Simulation summary

Compound, Space group, Method, Energy above the convex hull [meV/atom], E_coh [eV/atom], DOS at E_F [per eV per atom], Unenhanced Sommerfeld coefficient γ [mJ/(mol K²)], Calculated density [g/cm^3], DFT+SOC formation energy [eV/atom]
hexagonal MgPd₆Te₂ (magnesium palladium telluride), P6̄2m, r²SCAN, 103, 3.78, 0.40, 8.55, 9.82, -0.346
orthorhombic Cr-Ru-Ir compound CrRu₂Ir, Pnma, r²SCAN, 99, 5.83, 0.73, 6.92, 13.77, -0.029